First-principles data

With r²SCAN+D4, we obtain for Ca2O2BrCl [C2/m] (remark: doubtful: it includes the strain energy of another functional's geometry) a ΔE_f of -2.40 eV atom⁻¹.
Calculations on the (10-11) surface of Ti3Ni4Zn [R-3m] (ending in half a plane of Zn over Ni) with DFT (r2SCAN) yield an out-of-plane displacement of outer zinc atoms (positive away from the slab centre) of -0.22 angstrom.